Computed values

When Cr5N6Ta (space group P-6m2, #187) is calculated with vdW-DF-cx, the volume of the conventional unit cell is 101.6 Å³ and the number of atoms in the cell is 12.